Mg₂V₃O₈ [P6₃mc] / r2SCAN+U / first-neighbor distance r(V–O): 1.88 Å / first-neighbor distance r(Mg–O): 1.94 Å
FrZnAmTe₃ [Cmcm] / r2SCAN+rVV10 / Fermi-level DOS including spin-orbit effects: 0.51 per eV per atom
SrMgHgF₆ [P-31c] / DFT-HSE06 / calculated E_g: 5.16 eV
amorphous S-Se-Ga (36 at.% Se and 20 at.% Ga, balance S) / r2SCAN+rVV10 (remark: a learned potential made the glass; its conductivities tend to be high) / Cahill-Pohl minimum thermal conductivity at 300 K: 0.34 W/m-K / high-T Cahill-Watson-Pohl minimum thermal conductivity: 0.35 W/m-K / longitudinal acoustic velocity: 2.64 km s⁻¹ / v_T: 1.45 km s⁻¹
SrNi₆Ge₄ [P-6m2] / DFT-r2SCAN / shear modulus: 56.2 GPa / Young's modulus of elasticity: 149 GPa / ν: 0.33 / mass per unit volume: 7.92 g/cm3 / bulk modulus: 144 GPa / universal anisotropy factor A_U: 0.03
TaNiRuPd [Pmmm] / DFT-r2SCAN / Im ε_inter at ħω = 0.5 eV: 30 / Im ε_inter at ħω = 0.75 eV: 30 / Im ε_inter at ħω = 1 eV: 31 / Im ε_inter at ħω = 1.25 eV: 34 / Im ε_inter at ħω = 1.5 eV: 40 / Im ε_inter at ħω = 2 eV: 44
Y₂MgCo₅Ni₄ [Cm] / PBEsol+DMFT at 600 K with a fixed double counting, paramagnetic / DMFT mass enhancement: 2.03 / Sommerfeld coefficient γ per formula unit from DMFT: 106.0 mJ/(mol K²) / maximum root-mean-square z component of the instantaneous local moment in DMFT: 1.59 Bohr magnetons / largest long-lived local moment of the paramagnet along a single axis from dynamical mean-field theory: 0.86 Bohr magnetons
Ti₃PdN [Cmcm] / DFT-r2SCAN / Im ε_inter at ħω = 3 eV: 11 / Im ε_inter at ħω = 5 eV: 9.0
Ag₂GaSbSe₄ [I-4] / r2SCAN+rVV10 / energy above the convex hull: 125 meV atom⁻¹ / E_coh: 3.12 eV atom⁻¹ / mass per unit volume: 5.47 g/cm3 / formation energy E_f calculated with spin–orbit coupling (SOC): -0.244 eV atom⁻¹
LaRh₂Ga₂ (001) surface [P4/nmm] / DFT-r2SCAN / specific surface energy: 1.38 J/m2
AgZn5Ga2 [I4/mmm] / DFT-r2SCAN / Im ε_inter at ħω = 3 eV: 8.3 / Im ε_inter at ħω = 5 eV: 1.8
Li₂UV₂S₆ [C2/m] / r2SCAN shifted to the HSE06 gap / static refractive index n(0): 3.07 / optical permittivity ε_opt: 9.44 / n at 589 nm: 3.35 / long-wavelength Δn: 1.162 / optical birefringence at 589 nm: 1.723 / energy at which direct absorption first reaches 1 per micrometre: 1.13 eV
C₂H₈ClNOGe [P-1] / PBEsol+D3(BJ) (remark: doubtful: it includes the strain energy of another functional's geometry) / ΔE_f: -0.26 eV atom⁻¹
LaAuH [P4/nmm] / DFT-r2SCAN / absorption cross section per particle volume (C_abs/V) for a small sphere immersed in water, 400 to 700 nm: 17 μm²/μm³ / absorption cross section per particle volume (C_abs/V) for a small sphere immersed in water, 700 to 1350 nm: 9.2 μm²/μm³
MgTiTeO₆ [P-31c] / DFT-r2SCAN / ν of the strongest IR band: 322 cm-1 / IR intensity of the most intense mode: 3093 km/mol / infrared intensity sum: 8659 km/mol / highest longitudinal-optic (LO) polar mode frequency: 760 cm-1
Nd2Cu2O5 [Pbam] / DFT-r2SCAN / neodymium phonon band centre: 130 cm-1 / copper phonon band centre: 230 cm-1 / oxygen phonon band centre: 377 cm-1
Sc₂InAl [Pmmm] / DFT-r2SCAN / 11 component of the elastic stiffness tensor in Voigt notation: 108 GPa / 12 component of the elastic stiffness tensor in Voigt notation: 59.8 GPa / 13 component of the elastic stiffness tensor in Voigt notation: 58.7 GPa / 22 component of the elastic stiffness tensor in Voigt notation: 122 GPa / 23 component of the elastic stiffness tensor in Voigt notation: 58.0 GPa / 33 component of the elastic stiffness tensor in Voigt notation: 108 GPa
PdAs2 [Pa-3], (100) surface, slab: large / DFT-r2SCAN / E_ad of O using r²SCAN: 1.25 eV / E_ads of CO (r2SCAN): -0.61 eV / r²SCAN adsorption energy difference ΔE_O − ΔE_CO: 1.86 eV
Co₃In [Cmcm] / DFT-r2SCAN (remark: the magnetic order is undecided) / largest atomic magnetic moment: 1.95 Bohr magnetons / net magnetization: 0.00 T / magnitude of the spin polarisation P at the Fermi energy: 0.00 % / energy of the lowest non-ferromagnetic order relative to the ferromagnetic state: -1 meV per magnetic atom
In4SnGeSe8 [R3m] / DFT-HSE06 / calculated E_g: 0.00 eV
LaMnNi₂ [R-3m] / r2SCAN+SOC / magnetocrystalline anisotropy constant: 0.88 MJ/m³ / magnetic anisotropy ΔE: 0.41 meV per magnetic atom
TaMo5 [Cmmm] / DFT-HSE06 / lowest zone-center optical phonon frequency (negative if imaginary): 163.5 cm-1
ScNi₅Al₄ [P4/mmm] / r2SCAN+rVV10 / ΔE_f: -0.62 eV atom⁻¹
CoNiSn₆ [C2/m] / DFT-r2SCAN / EFG tensor eigenvalue V_zz for Co: 1.93 ×10²¹ V/m² / asymmetry parameter of the electric field gradient at Co: 0.25 / absolute value of eQV_zz/h at the cobalt nucleus: 19.6 MHz / highest pure quadrupole resonance frequency of cobalt: 4.17 MHz / EFG tensor eigenvalue V_zz for Ni: 1.38 ×10²¹ V/m² / asymmetry parameter of the electric field gradient at Ni: 0.10
V₂Ga₅–ZnO(10-10) interface / r2SCAN with HSE06 band edges (remark: this method failed its lab check) / n-type SBH: -0.38 eV / p-type SBH: 2.88 eV
Sc₅Ni₄Ge₄Si₂ [Immm] / DFT-r2SCAN / unscreened free-electron (Drude) plasma energy: 2.08 eV / lowest principal unscreened plasma frequency: 1.51 eV / energy of the lowest-lying plasmon: 17.02 eV / solar absorptivity of the opaque material: 49 % / visible light transmittance of a 10 nm film: 24 % / energy width ΔE of the hyperbolic window: 0.00 eV
Zr₄Cu₃Au [Pmm2] / DFT-r2SCAN / mean net atomic charge of Zr from Bader analysis: 1.30 e / mean net atomic charge of Cu from Bader analysis: -1.17 e / mean net atomic charge of Au from Bader analysis: -1.69 e
HfB2O5 [P21/c] / DFT-r2SCAN / ΔE_f: -3.04 eV atom⁻¹
α-quartz SiO₂ [P3₂21], (C_O–Zr_Si) defect complex / DFT-r2SCAN (remark: C_O–Zr_Si(+2) may not be converged; the host may rearrange around C_O–Zr_Si(+1)) / E(2+/+) - E_VBM: 1.53 eV
Fe₂BP₃O₁₂ [P6₃/m] / HSE06+D3 / spin moment at the Fe site: 4.04 Bohr magnetons
Y₄RhAg [F-43m] / DFT-r2SCAN / 11 component of the elastic stiffness tensor in Voigt notation: 94.1 GPa / 12 component of the elastic stiffness tensor in Voigt notation: 45.4 GPa / 44 component of the elastic stiffness tensor in Voigt notation: 24.9 GPa
EuP6N12H4 [Fmm2] / DFT-r2SCAN / net magnetization: 0.33 T